Cs₂AgCeCl₆ in Fm3̄m, #225; r²SCAN+U; energy above hull 4 meV/atom; density 3.69 g/cm³
Na₃CrO₄ in P2₁, #4; r²SCAN+U; energy above hull 0.0 meV/atom; density 2.63 g/cm³
FeP₄O₁₂ in C2/c, #15; r²SCAN+U; energy above hull 104 meV/atom; density 2.75 g/cm³
potassium hexanitroruthenate(II) (K₄Ru(NO₂)₆) in R3̄, #148; r2SCAN; energy above hull 97 meV/atom; cohesive energy 4.06 eV/atom; density 2.51 g/cm³
Fr3LiF4 in C2/m; r2SCAN; energy above hull 15 meV/atom; density 6.54 g/cm³; formation energy with spin-orbit coupling -2.853 eV/atom
FrNp₃O₉ in P1̄, #2; r²SCAN+U; energy above hull 0.0 meV/atom; density 7.71 g/cm³
GePH in Cmc21; r²SCAN+rVV10; energy above hull 72 meV/atom; cohesive energy 3.26 eV/atom; density 3.36 g/cm³
K4Cu4OCl10 in C2/c; r2SCAN; energy above hull 0.0 meV/atom; cohesive energy 3.24 eV/atom; density 2.74 g/cm³ [experiment: density = 2.78 g/cm³ (ponomarevite, measured specific gravity)]
Tl2HgPuS4 in P2/m; r²SCAN+rVV10; energy above hull 65 meV/atom; cohesive energy 3.55 eV/atom; density 8.09 g/cm³; formation energy with spin-orbit coupling -0.834 eV/atom
KGdSe₄ in P4/nbm, #125; r²SCAN+rVV10; energy above hull 0.0 meV/atom; cohesive energy 4.03 eV/atom; density 5.30 g/cm³
RbCuMnBr₆ in C2, #5; r²SCAN+U+rVV10; energy above hull 83 meV/atom; density 3.90 g/cm³
Ge₂SiO₆ in Ibam, #72; r2SCAN; energy above hull 76 meV/atom; cohesive energy 5.42 eV/atom; density 3.30 g/cm³
RaAc₂ZnS₅ in I4/mcm, #140; r²SCAN+rVV10; energy above hull 0.0 meV/atom; cohesive energy 5.14 eV/atom; density 6.44 g/cm³; formation energy with spin-orbit coupling -2.202 eV/atom
Cs₂MnS₂ in Ibam, #72; r²SCAN+rVV10; energy above hull 0.0 meV/atom; cohesive energy 3.60 eV/atom; density 4.01 g/cm³
C₁₄H₆BiClN₂O₄ in P1̄, #2; r²SCAN+rVV10; energy above hull 195 meV/atom; cohesive energy 5.58 eV/atom; density 2.73 g/cm³; formation energy with spin-orbit coupling -0.317 eV/atom
C₁₀H₆F₄I₂N₂S in P1̄, #2; r²SCAN+rVV10; energy above hull 338 meV/atom; cohesive energy 4.69 eV/atom; density 2.61 g/cm³; formation energy with spin-orbit coupling -0.283 eV/atom
ErTmO₂(CN₂) in P3m1, #156; r2SCAN (remark: 4f levels left out); energy above hull 0.0 meV/atom; density 7.29 g/cm³
ZnNiTcO₄ in P1, #1; r²SCAN+U; energy above hull 58 meV/atom; density 6.27 g/cm³
C₁₅H₁₉BBr₂Fe in P1̄, #2; r²SCAN+rVV10; energy above hull 105 meV/atom; cohesive energy 4.70 eV/atom; density 1.91 g/cm³
RbNaTaCl₆ in P3̄1c, #163; r²SCAN+rVV10; energy above hull 86 meV/atom; cohesive energy 3.88 eV/atom; density 3.02 g/cm³; formation energy with spin-orbit coupling -1.861 eV/atom
NaScTe₂ in R3̄m, #166; r²SCAN+rVV10; energy above hull 0.0 meV/atom; cohesive energy 4.00 eV/atom; density 4.72 g/cm³; formation energy with spin-orbit coupling -1.401 eV/atom
Sr₂Br₃Cl in C2/m, #12; r²SCAN+rVV10; energy above hull 46 meV/atom; cohesive energy 4.13 eV/atom; density 3.69 g/cm³
Y₇C₂NI₁₂ in P1̄, #2; r²SCAN+rVV10; energy above hull 0.0 meV/atom; cohesive energy 4.64 eV/atom; density 4.80 g/cm³; formation energy with spin-orbit coupling -1.528 eV/atom
C₆O₃N₆ in P6₃/m, #176; r²SCAN+rVV10; energy above hull 507 meV/atom; cohesive energy 5.50 eV/atom; density 1.79 g/cm³
RbAcZnTe₃ in P2₁/m, #11; r²SCAN+rVV10; energy above hull 60 meV/atom; cohesive energy 3.60 eV/atom; density 5.31 g/cm³; formation energy with spin-orbit coupling -1.286 eV/atom
KIn₃Br₄ in P2/c, #13; r²SCAN+rVV10; energy above hull 40 meV/atom; cohesive energy 2.86 eV/atom; density 4.39 g/cm³
MgMn₂(PO₄)₂ in P1̄, #2; r²SCAN+U; energy above hull 33 meV/atom; density 3.43 g/cm³
KMnSn2Cl8 in P-1; r²SCAN+U+rVV10; energy above hull 119 meV/atom; density 3.19 g/cm³; formation energy with spin-orbit coupling -1.358 eV/atom
aluminum oxychloride (AlOCl) in Pmmn, #59; r²SCAN+rVV10; energy above hull 5 meV/atom; cohesive energy 5.33 eV/atom; density 2.95 g/cm³ [experiment: density = 2.6 g/cm³ (powder, X-ray density, X-ray diffraction)]
BaNb₃O₇N in Cm, #8; r2SCAN; energy above hull 102 meV/atom; cohesive energy 6.57 eV/atom; density 5.00 g/cm³
Na₃Cd₂RuO₆ in C2/m, #12; r2SCAN; energy above hull 12 meV/atom; cohesive energy 3.86 eV/atom; density 5.53 g/cm³
SrC2O4·H2O in P-1; r2SCAN; energy above hull 56 meV/atom; cohesive energy 5.28 eV/atom; density 2.62 g/cm³